crystal; space group; method; result; experimental value
PtInGa2; #63; DFT-r2SCAN; "energy above hull 44 meV/atom; cohesive energy 3.87 eV/atom; states at Fermi level 0.25 per eV per atom; unenhanced Sommerfeld coefficient 2.36 mJ/(mol K²); density 10.33 g/cm³; formation energy with spin-orbit coupling -0.421 eV/atom"; -
AuGa4Se7; Pmn21; r2SCAN+rVV10; "energy above hull 126 meV/atom; cohesive energy 3.37 eV/atom; states at Fermi level 0.37 per eV per atom; unenhanced Sommerfeld coefficient 10.4 mJ/(mol K²); density 5.21 g/cm³; formation energy with spin-orbit coupling -0.464 eV/atom"; -
TaNb2Se6; #12; r2SCAN+rVV10; "energy above hull 31 meV/atom; cohesive energy 5.19 eV/atom; states at Fermi level 0.42 per eV per atom; unenhanced Sommerfeld coefficient 8.91 mJ/(mol K²); density 6.99 g/cm³; formation energy with spin-orbit coupling -0.955 eV/atom"; -
Ag3MnBr8; #12; r2SCAN+U+rVV10; "energy above hull 18 meV/atom; states at Fermi level 0.46 per eV per atom; unenhanced Sommerfeld coefficient 13.0 mJ/(mol K²); density 5.20 g/cm³"; -
Ba4AuSn; #15; DFT-r2SCAN; "energy above hull 76 meV/atom; cohesive energy 3.06 eV/atom; states at Fermi level 0.69 per eV per atom; unenhanced Sommerfeld coefficient 9.78 mJ/(mol K²); density 5.27 g/cm³; formation energy with spin-orbit coupling -0.592 eV/atom"; -
Sr3InO; C2/m; r2SCAN+rVV10; "energy above hull 151 meV/atom; cohesive energy 3.61 eV/atom; states at Fermi level 0.44 per eV per atom; unenhanced Sommerfeld coefficient 5.15 mJ/(mol K²); density 3.85 g/cm³"; -
Zn2Ga7Al2; #12; DFT-r2SCAN; "energy above hull 125 meV/atom; cohesive energy 2.60 eV/atom; states at Fermi level 0.32 per eV per atom; unenhanced Sommerfeld coefficient 8.2 mJ/(mol K²); density 5.71 g/cm³"; -
ZrCoBN; #129; DFT-r2SCAN; "energy above hull 78 meV/atom; cohesive energy 6.42 eV/atom; states at Fermi level 0.57 per eV per atom; unenhanced Sommerfeld coefficient 5.36 mJ/(mol K²); density 7.19 g/cm³"; -
La2MnRh3Sb4; P-4m2; DFT-r2SCAN; "energy above hull 47 meV/atom; cohesive energy 4.65 eV/atom; states at Fermi level 0.43 per eV per atom; unenhanced Sommerfeld coefficient 10.2 mJ/(mol K²); density 8.43 g/cm³; formation energy with spin-orbit coupling -0.882 eV/atom"; -
La6NTe5; #12; r2SCAN+rVV10; "energy above hull 93 meV/atom; cohesive energy 5.28 eV/atom; states at Fermi level 0.65 per eV per atom; unenhanced Sommerfeld coefficient 18.5 mJ/(mol K²); density 6.65 g/cm³; formation energy with spin-orbit coupling -1.715 eV/atom"; -
Sc3Co4Ga2; #12; DFT-r2SCAN; "energy above hull 142 meV/atom; cohesive energy 4.38 eV/atom; states at Fermi level 0.63 per eV per atom; unenhanced Sommerfeld coefficient 13.41 mJ/(mol K²); density 5.87 g/cm³"; -
Nb3Ni3C; #227; DFT-r2SCAN; "energy above hull 87 meV/atom; cohesive energy 6.17 eV/atom; states at Fermi level 0.90 per eV per atom; unenhanced Sommerfeld coefficient 14.77 mJ/(mol K²); density 8.56 g/cm³"; -
Ir2Pt; #164; DFT-r2SCAN; "energy above hull 47 meV/atom; cohesive energy 6.60 eV/atom; states at Fermi level 1.11 per eV per atom; unenhanced Sommerfeld coefficient 7.83 mJ/(mol K²); density 22.02 g/cm³; formation energy with spin-orbit coupling 0.048 eV/atom"; -
NiPd2Pt5; #139; DFT-r2SCAN; "energy above hull 0.0 meV/atom; cohesive energy 5.23 eV/atom; states at Fermi level 1.03 per eV per atom; unenhanced Sommerfeld coefficient 19.44 mJ/(mol K²); density 17.57 g/cm³; formation energy with spin-orbit coupling -0.068 eV/atom"; -
EuNi5As3; #63; DFT-r2SCAN; "energy above hull 0.0 meV/atom; cohesive energy 4.36 eV/atom; states at Fermi level 0.56 per eV per atom; unenhanced Sommerfeld coefficient 11.79 mJ/(mol K²); density 8.44 g/cm³"; -
Sc2RhGeSi; C2/m; DFT-r2SCAN; "energy above hull 5 meV/atom; cohesive energy 5.47 eV/atom; states at Fermi level 0.48 per eV per atom; unenhanced Sommerfeld coefficient 5.65 mJ/(mol K²); density 5.62 g/cm³"; -
ZrCuGa2; #63; DFT-r2SCAN; "energy above hull 43 meV/atom; cohesive energy 4.27 eV/atom; states at Fermi level 0.44 per eV per atom; unenhanced Sommerfeld coefficient 4.12 mJ/(mol K²); density 7.66 g/cm³"; -
Ba2PdPtGa6; R-3m; DFT-r2SCAN; "energy above hull 49 meV/atom; cohesive energy 3.71 eV/atom; states at Fermi level 0.22 per eV per atom; unenhanced Sommerfeld coefficient 5.3 mJ/(mol K²); density 7.37 g/cm³; formation energy with spin-orbit coupling -0.616 eV/atom"; -
Fr2Tl3Sb; #15; DFT-r2SCAN; "energy above hull 14 meV/atom; states at Fermi level 0.36 per eV per atom; unenhanced Sommerfeld coefficient 5.04 mJ/(mol K²); density 7.19 g/cm³; formation energy with spin-orbit coupling -0.289 eV/atom"; -
ordered In1.5Ga3.5Sn; #10; DFT-r2SCAN; "energy above hull 141 meV/atom; cohesive energy 2.66 eV/atom; states at Fermi level 0.43 per eV per atom; unenhanced Sommerfeld coefficient 6.00 mJ/(mol K²); density 6.49 g/cm³; formation energy with spin-orbit coupling 0.142 eV/atom"; -
HfIrPdZn; #216; DFT-r2SCAN; "energy above hull 80 meV/atom; cohesive energy 5.51 eV/atom; states at Fermi level 0.46 per eV per atom; unenhanced Sommerfeld coefficient 4.28 mJ/(mol K²); density 14.3 g/cm³; formation energy with spin-orbit coupling -0.738 eV/atom"; -
BiSb2; #12; r2SCAN+rVV10; "energy above hull 57 meV/atom; cohesive energy 2.67 eV/atom; states at Fermi level 0.016 per eV per atom; unenhanced Sommerfeld coefficient 0.12 mJ/(mol K²); density 7.30 g/cm³; formation energy with spin-orbit coupling 0.057 eV/atom"; BiSb2 (R-3m): density = 7.864 g/cm³ (282.85 K, specific gravity of Bi-Sb alloy)
MgZr3Pd12; #123; DFT-r2SCAN; "energy above hull 0.0 meV/atom; cohesive energy 5.03 eV/atom; states at Fermi level 0.27 per eV per atom; unenhanced Sommerfeld coefficient 10.1 mJ/(mol K²); density 10.33 g/cm³"; -
LaAu5In; #129; DFT-r2SCAN; "energy above hull 0.0 meV/atom; cohesive energy 3.92 eV/atom; states at Fermi level 0.44 per eV per atom; unenhanced Sommerfeld coefficient 7.21 mJ/(mol K²); density 14.3 g/cm³; formation energy with spin-orbit coupling -0.581 eV/atom"; -
ordered Zr0.5Ti1.5CS; #156; DFT-r2SCAN; "energy above hull 27 meV/atom; cohesive energy 6.54 eV/atom; states at Fermi level 0.21 per eV per atom; unenhanced Sommerfeld coefficient 1.96 mJ/(mol K²); density 5.07 g/cm³"; -
YFeNi2; #166; DFT-r2SCAN; "energy above hull 20 meV/atom; cohesive energy 4.78 eV/atom; states at Fermi level 0.48 per eV per atom; unenhanced Sommerfeld coefficient 4.52 mJ/(mol K²); density 7.35 g/cm³"; -
Ca2Ru2CAs2; #12; DFT-r2SCAN; "energy above hull 44 meV/atom; cohesive energy 5.02 eV/atom; states at Fermi level 0.47 per eV per atom; unenhanced Sommerfeld coefficient 7.77 mJ/(mol K²); density 5.75 g/cm³"; -
NiPd2Te4; #12; DFT-r2SCAN; "energy above hull 34 meV/atom; cohesive energy 3.41 eV/atom; states at Fermi level 0.48 per eV per atom; unenhanced Sommerfeld coefficient 7.98 mJ/(mol K²); density 8.33 g/cm³; formation energy with spin-orbit coupling -0.273 eV/atom"; -
Cu6GaGe; #25; DFT-r2SCAN; "energy above hull 12 meV/atom; cohesive energy 3.80 eV/atom; states at Fermi level 0.29 per eV per atom; unenhanced Sommerfeld coefficient 5.44 mJ/(mol K²); density 8.87 g/cm³"; -
Au2GeBi; R3m; DFT-r2SCAN; "energy above hull 140 meV/atom; cohesive energy 3.12 eV/atom; states at Fermi level 0.46 per eV per atom; unenhanced Sommerfeld coefficient 4.28 mJ/(mol K²); density 12.38 g/cm³; formation energy with spin-orbit coupling 0.158 eV/atom"; -
Y2ScInN; #123; DFT-r2SCAN; "energy above hull 23 meV/atom; cohesive energy 5.08 eV/atom; states at Fermi level 0.46 per eV per atom; unenhanced Sommerfeld coefficient 5.45 mJ/(mol K²); density 5.62 g/cm³"; -
Nb2VRh5; Pbam; DFT-r2SCAN; "energy above hull 11 meV/atom; cohesive energy 6.11 eV/atom; states at Fermi level 0.50 per eV per atom; unenhanced Sommerfeld coefficient 9.44 mJ/(mol K²); density 10.66 g/cm³"; -